r2SCAN run on LiBeBO3 (No. 2), absolute temperature 600 K finished: wavenumber below which modes carry 50% of the heat in a polycrystal with 100 nm grains = 126 cm^-1, wavenumber below which modes carry 90% of the heat in a polycrystal with 100 nm grains = 455 cm^-1
r2SCAN run on Sc7HfO4N4 (R-3m) finished: shear modulus of elasticity = 144 GPa, E-modulus = 349 GPa
r2SCAN+SOC run on Ti4AgC3 (No. 194), Cu replacing Ag (CuAg), 25% Cu substitution finished: density of states N(E) averaged over approximately E_F ± 0.4 eV = 0.434 states/eV per atom
r2SCAN run on Li2CaNiO3 (No. 160) (remark: the magnetic order is undecided) finished: magnetization M = 0.29 μ_B/atom
HSE06 run on Li3UN3 (No. 221), elements: metals finished: lowest E_f (antisite pair) = 6.03 eV
HSE06 run on Ta3Ru4Cu (No. 47), uniaxial strain ε = +1.5% along [001] finished: frequency of the lowest Γ-point optical mode (negative values denote imaginary frequencies) = 86.18 cm^-1
r2SCAN+rVV10 shifted to the HSE06 gap run on PbUSn2S6 (No. 146) finished: theoretical absorption threshold measured from the band-gap energy = 0.27 eV, photon energy at which the direct absorption coefficient reaches 10 μm⁻¹ = 1.86 eV, direct-transition absorption coefficient α(589 nm) = 48 per μm, photovoltaic efficiency limit of a 0.5 μm film from direct optical transitions = 24.8 %
LAK run on ZrO2 (No. 137), uniaxial strain ε = +1% along [100] finished: strain energy per atom = 0.744 meV/atom, uniaxial stress σ (positive in tension) = 2.195 GPa
r2SCAN run on chalcopyrite CuAlSe2 finished: directionally averaged linear thermal expansion coefficient α_L at 1000 K = 9.7 10⁻⁶/K, directionally averaged linear thermal expansion coefficient α_L at 1300 K = 9.8 10⁻⁶/K
r2SCAN run on ZnGe(SO4)3 (No. 161) (remark: signs depend on the cell's orientation) finished: r33 = -0.62 pm/V, r22 = -0.41 pm/V, r13 = 0.27 pm/V, r51 = -0.18 pm/V
r2SCAN run on MgCo6Ge6 (No. 191) finished: second-order elastic constant C11 = 306 GPa, second-order elastic constant C12 = 97.5 GPa, second-order elastic constant C13 = 88.9 GPa, second-order elastic constant C33 = 436 GPa, second-order elastic constant C44 = 80.7 GPa
r2SCAN+rVV10 run on I4/mmm TiAl3(001) on P4/nmm SnO(001) finished: shortest interatomic distance across the interface = 2.73 Å, interface dipole Δ = 0.270 eV